| formula | symmetry | system | method | remark | result |
|---|---|---|---|---|---|
| Zr2Pt2Se5Te3 | Pm | -0.8% uniaxial strain along [100] | DFT-LDA | - | near-Fermi-level density of states (DOS, window half-width ≈ 0.4 eV) 0.285 states/eV per atom |
| orthorhombic Ta3Mo2Rh (010) surface | Cmmm | d_slab = 6.7 Å | HSE | doubtful: it includes the strain energy of another functional's geometry | surface energy γ 3.58 J/m^2 |
| monoclinic Ca3Ag3Ga | C2/m | - | r²SCAN | - | density of states at the Fermi level 0.60 per eV per atom |
| Li3DyBi2S6 | C2/m | - | r²SCAN | - | electron band mass 0.52 m0 |
| orthorhombic Ag6InSb | Pmm2 | - | r²SCAN | - | product of resistivity and electron mean free path along the least favourable axis 17.0 ×10⁻¹⁶ Ω m² |
| tetragonal MgNb2O6 (001) surface | P4_2/mnm | outermost layer a half-occupied layer of MgO2, subsurface NbO2 | r²SCAN | - | outward relaxation of surface Mg atoms relative to the slab center 0.09 Å; outward relaxation of surface O atoms relative to the slab center 0.06 Å |
| monoclinic Y6Sb5Te | C2/m | - | r2SCAN+rVV10 | - | volume per atom 29.5 Å³ per atom |
| orthorhombic LaY4S5 | Immm | - | r²SCAN | - | optical absorption per unit volume of a small spherical particle in water between 400 and 700 nm 63 μm²/μm³; optical absorption per unit volume of a small spherical particle in water between 700 and 1350 nm 3.1 μm²/μm³ |
| orthorhombic CaCu2 | Imma | same cell size and shape as CaAu2 | GGA-PBEsol | - | lowest zone-center optical phonon frequency (negative if imaginary) -52.50 cm-1 |
| ScTi2N2 | Immm | - | r²SCAN | - | modulus of rigidity 133 GPa; Young's modulus 321 GPa |
| orthorhombic Rb2S5 (111) surface | P2_12_12_1 | - | r2SCAN+rVV10 | - | surface energy γ 0.29 J/m^2 |
| tetragonal Ta5Tc3 | P4/mmm | - | r²SCAN | - | interband contribution to ε2 at 3 eV 28; interband contribution to ε2 at 5 eV 16 |
| rhombohedral ordered K0.8Na0.2At | R-3m | substitutional Te on the At site (site 2 of 3), on 1 of 15 sublattice sites | r2SCAN+rVV10 | - | total spin moment per cell 1 μB; largest single-site spin moment (m_max) 0.746 μB |
| monoclinic Cd3Zn2Se4Te | Cm | under 2 GPa pressure | Stillinger-Weber (force field) | - | lowest zone-center optical phonon frequency (negative if imaginary) 58.11 cm-1 |
| monoclinic C8H16N2O6 | P2_1/c | - | HSE | - | calculated Eg^dir 4.57 eV; calculated energy gap including spin-orbit interaction 4.57 eV |
| orthorhombic CoCuIn | Cmcm | substitutional Zn on the In site, on 1 of 8 sublattice sites | r²SCAN | - | near-Fermi-level density of states (DOS, window half-width ≈ 0.4 eV) 0.530 states/eV per atom; total spin moment per cell 0.054 μB; largest single-site spin moment (m_max) 1.767 μB |
| Ca3Pt2Bi3 | Cmcm | - | r2SCAN+rVV10 | - | DOS at EF with SOC 0.28 per eV per atom |
| tetragonal BaCuS2 | P4/nmm | - | r²SCAN | - | optical absorption per unit volume of a small spherical particle in water between 400 and 700 nm 8.5 μm²/μm³; optical absorption per unit volume of a small spherical particle in water between 700 and 1350 nm 20 μm²/μm³ |
| tetragonal CuAuAl4 | P4/mmm | - | r²SCAN | - | wavelength of the reflectance dip 590 nm; reflectivity at the dip 27 % |
| tetragonal AgZn2InS4 | I-42m | substitutional Al on the Zn site | r2SCAN with HSE06 band edges | - | ε(0/+) − Ev 2.15 eV; Ec − ε(0/+) 0.03 eV |
| tetragonal SrIn2Sn2 | I4/mmm | - | r²SCAN | - | ωp 6.05 eV; rms Fermi velocity ⟨v_F²⟩^(1/2) 11.3 ×10⁵ m/s; bulk resistivity × electron mean free path 16.5 ×10⁻¹⁶ Ω m²; smallest principal plasma frequency 2.40 eV; maximum Drude plasma frequency 7.22 eV; best-axis ρλ 11.9 ×10⁻¹⁶ Ω m² |
| KAgCdSe2 | P-1 | - | GGA-PBEsol | - | calculated widest band gap in the vicinity of the Fermi level 1.510 eV; calculated E_LUMO − E_HOMO 1.510 eV |
| La4Rh8P9 | Cmcm | - | r²SCAN | - | ωp 1.88 eV; rms Fermi velocity ⟨v_F²⟩^(1/2) 2.45 ×10⁵ m/s; bulk resistivity × electron mean free path 37.9 ×10⁻¹⁶ Ω m²; smallest principal plasma frequency 1.24 eV; maximum Drude plasma frequency 2.32 eV; best-axis ρλ 25.8 ×10⁻¹⁶ Ω m² |
| InAl5N4As2 | R3 | +2.4% biaxial strain in the (0001) plane, other dimensions held | r²SCAN | - | total (electronic + ionic) dielectric constant 13.3 |
| tetragonal FeGa3 (111) covered by fcc Au (111) | - | - | r2SCAN+rVV10 | this method failed a lab check: work of separation | work per unit area to separate the interface into two free surfaces 2.32 J/m^2 |
| C2/c SrSiO3(10-1) on R-3m Sb2Te3(0001) | - | - | r2SCAN+rVV10 with HSE06 band edges | - | hole barrier from SrSiO3 into Sb2Te3 -3.32 eV; electron barrier from Sb2Te3 into SrSiO3 2.93 eV |
| monoclinic TlCe(CO3)2 | C2/c | - | r2SCAN+U | - | Ce spin moment magnitude (with SOC) 0.94 μB; total ms (with SOC) 0.99 μB per formula unit |
| trigonal CoPtSbO6 | P-31c | - | r2SCAN+U | - | Bader volume averaged over Co sites 9.2 Å³; Bader volume averaged over Pt sites 12.0 Å³; Bader volume averaged over Sb sites 9.1 Å³; Bader volume averaged over O sites 11.7 Å³ |
| PtGeS4 | C2/m | - | HSE | - | high-frequency relative permittivity 8.72; refractive index 2.95; refractive index anisotropy (Δn) 0.872; sub-bandgap reflectance 0.244; optical polarizability 20.1 Å³ per formula unit |
| monoclinic Li2PbO3 | C2/c | - | r²SCAN | - | formation energy -1.58 eV per atom |
| trigonal CdHg4Zn3S8 | P3m1 | - | Stillinger-Weber (force field) | without LO-TO splitting | highest-frequency Γ mode without LO–TO splitting 446 cm-1 |
| trigonal W2MoSe2S4 | P3m1 | - | r2SCAN+rVV10 | - | calculated hydrostatic deformation potential of the lowest direct gap (dE/d ln V) -1.32 eV; bulk modulus of elasticity 36.0 GPa |